Calculations on monoclinic Ti2TaNbC4 (P2/m, monoclinic) with r²SCAN yield a R(450 nm) of 41 %, a R(550 nm) of 33 %, a R(633 nm) of 32 % and a R(650 nm) of 32 %.
Calculations on orthorhombic Cr2Ni5Rh (Immm, orthorhombic) with r²SCAN yield a R(450 nm) of 60 %, a R(550 nm) of 64 %, a R(633 nm) of 65 % and a R(650 nm) of 65 %.
Calculations on monoclinic Cu4AuAl (C2/m, monoclinic) with r²SCAN yield a R(450 nm) of 50 %, a R(550 nm) of 62 %, a R(633 nm) of 80 % and a R(650 nm) of 82 %.
With r²SCAN, we obtain for rhombohedral Mg3Al4 (R-3m, rhombohedral) a R(450 nm) of 86 %, a R(550 nm) of 85 %, a R(633 nm) of 83 % and a R(650 nm) of 83 %.
Calculations on monoclinic Sr4Mg3Rh2 (C2/m, monoclinic) with r²SCAN yield a R(450 nm) of 44 %, a R(550 nm) of 50 %, a R(633 nm) of 54 % and a R(650 nm) of 56 %.
With r²SCAN, we obtain for orthorhombic CaLaGaGe (Amm2, orthorhombic) a R(450 nm) of 51 %, a R(550 nm) of 45 %, a R(633 nm) of 43 % and a R(650 nm) of 44 %.
Calculations on tetragonal Cu4In (I4/m, tetragonal) with r²SCAN yield a R(450 nm) of 52 %, a R(550 nm) of 43 %, a R(633 nm) of 91 % and a R(650 nm) of 93 %.
With r2SCAN+rVV10, we obtain for SrCaNiZn (R3m) a R(450 nm) of 52 %, a R(550 nm) of 63 %, a R(633 nm) of 60 % and a R(650 nm) of 61 %.
Calculations on monoclinic Sc4SiAsSe2 (P2/m, monoclinic) with r²SCAN yield a R(450 nm) of 35 %, a R(550 nm) of 39 %, a R(633 nm) of 41 % and a R(650 nm) of 41 %.
Calculations on orthorhombic MgRuSn (Fdd2, orthorhombic) with r²SCAN yield a R(450 nm) of 50 %, a R(550 nm) of 48 %, a R(633 nm) of 49 % and a R(650 nm) of 49 %.
With r²SCAN, we obtain for Ta3AsSe3 (P63/m) a R(450 nm) of 35 %, a R(550 nm) of 41 %, a R(633 nm) of 43 % and a R(650 nm) of 44 %.
Calculations on hexagonal Ti6RuAs2 (P-62m, hexagonal) with r²SCAN yield a R(450 nm) of 48 %, a R(550 nm) of 53 %, a R(633 nm) of 60 % and a R(650 nm) of 60 %.
Calculations on orthorhombic BiIn2Se4 (Imma, orthorhombic) with r2SCAN+rVV10 yield a R(450 nm) of 37 %, a R(550 nm) of 33 %, a R(633 nm) of 30 % and a R(650 nm) of 29 %.
Calculations on orthorhombic Sr2CuIn3 (Fmmm, orthorhombic) with r²SCAN yield a R(450 nm) of 44 %, a R(550 nm) of 49 %, a R(633 nm) of 60 % and a R(650 nm) of 61 %.
With r²SCAN, we obtain for tetragonal Y2CrGaC (P4/mmm, tetragonal) a R(450 nm) of 47 %, a R(550 nm) of 50 %, a R(633 nm) of 48 % and a R(650 nm) of 48 %.
Calculations on TlFeOsO6 (P312) with r2SCAN+U yield a R(450 nm) of 28 %, a R(550 nm) of 30 %, a R(633 nm) of 28 % and a R(650 nm) of 29 %.
With r²SCAN, we obtain for rhombohedral Mg4ZnGa (R-3m, rhombohedral) a R(450 nm) of 73 %, a R(550 nm) of 51 %, a R(633 nm) of 32 % and a R(650 nm) of 47 %.
Calculations on Cu2AgAu2Al2 (C2/m) with r²SCAN yield a R(450 nm) of 59 %, a R(550 nm) of 63 %, a R(633 nm) of 70 % and a R(650 nm) of 71 %.
With r²SCAN, we obtain for rhombohedral MgSn2 (R-3m, rhombohedral) a R(450 nm) of 67 %, a R(550 nm) of 70 %, a R(633 nm) of 66 % and a R(650 nm) of 65 %.
Calculations on Pd2Cu3Zn4 (C2/m) with r²SCAN yield a R(450 nm) of 47 %, a R(550 nm) of 72 %, a R(633 nm) of 84 % and a R(650 nm) of 85 %.
With r²SCAN, we obtain for tetragonal YRhSbO (P4/nmm, tetragonal) a R(450 nm) of 40 %, a R(550 nm) of 43 %, a R(633 nm) of 41 % and a R(650 nm) of 39 %.
With r2SCAN+rVV10, we obtain for cubic BaNi4Bi12 (Im-3, cubic) a R(450 nm) of 62 %, a R(550 nm) of 60 %, a R(633 nm) of 65 % and a R(650 nm) of 66 %.
Calculations on C14 PrMn2 (P63/mmc) with r²SCAN yield a R(450 nm) of 53 %, a R(550 nm) of 57 %, a R(633 nm) of 61 % and a R(650 nm) of 62 %.
With r²SCAN, we obtain for tetragonal Ba2PdCu3Sb4 (P-4m2, tetragonal) a R(450 nm) of 43 %, a R(550 nm) of 37 %, a R(633 nm) of 35 % and a R(650 nm) of 37 %.
Calculations on cubic rhodium triantimonide (Im-3, cubic) with r²SCAN yield a R(450 nm) of 57 %, a R(550 nm) of 56 %, a R(633 nm) of 56 % and a R(650 nm) of 55 %.
Calculations on rhombohedral Hf8C4N (R-3m, rhombohedral) with r²SCAN yield a R(450 nm) of 46 %, a R(550 nm) of 43 %, a R(633 nm) of 47 % and a R(650 nm) of 48 %.
Calculations on rhombohedral Sr2Ag6Ga3 (R-3c, rhombohedral) with r²SCAN yield a R(450 nm) of 56 %, a R(550 nm) of 63 %, a R(633 nm) of 63 % and a R(650 nm) of 63 %.
With r2SCAN+rVV10, we obtain for orthorhombic LaY2Te4 (Cmcm, orthorhombic) a R(450 nm) of 36 %, a R(550 nm) of 26 %, a R(633 nm) of 21 % and a R(650 nm) of 21 %.
Calculations on cubic Ta3CoAl2C (Fd-3m, cubic) with r²SCAN yield a R(450 nm) of 49 %, a R(550 nm) of 53 %, a R(633 nm) of 56 % and a R(650 nm) of 56 %.
Calculations on rhombohedral Ba2Pt6GeAs (R-3m, rhombohedral) with r²SCAN yield a R(450 nm) of 47 %, a R(550 nm) of 48 %, a R(633 nm) of 48 % and a R(650 nm) of 48 %.
With r²SCAN, we obtain for orthorhombic Ti5Si2P2 (Cmce, orthorhombic) a R(450 nm) of 43 %, a R(550 nm) of 44 %, a R(633 nm) of 47 % and a R(650 nm) of 48 %.
With r²SCAN, we obtain for tetragonal NiAuAl (I4mm, tetragonal) a R(450 nm) of 41 %, a R(550 nm) of 54 %, a R(633 nm) of 66 % and a R(650 nm) of 67 %.